DFT results

| Formula | Space group | Functional | Mean distance from Se to its nearest neighbour [Å] |
|---|---|---|---|
| SrAs2Se2S2 | P1 | r²SCAN | 2.400 |